First-principles data

Within PET-OMat-S (machine-learned potential), BiSn [Cmce] is found to have a volume of the unit cell (Z = 8) of 498.6 Å³.
Within r2SCAN, PrSi [Pnma] is found to have a volume of the unit cell (Z = 4) of 198.2 Å³.
Within TM, Ru2TaZr [Fm-3m] is found to have a volume of the unit cell (Z = 4) of 261.3 Å³.
Within GFN1-xTB (tight binding), Al7P3As4 [C2] is found to have a volume of the unit cell (Z = 2) of 601.0 Å³ and a volume per atom of 21.46 Å³.